Calculated properties

AlCr$_2$B$_2$ MAB phase, biaxially strained by -0.5% in the (100) plane; DFT (PBEsol); longest center-to-vertex distance in the Cr coordination polyhedron 2.158 Å; strain component in the direction normal to (100) 0.230 %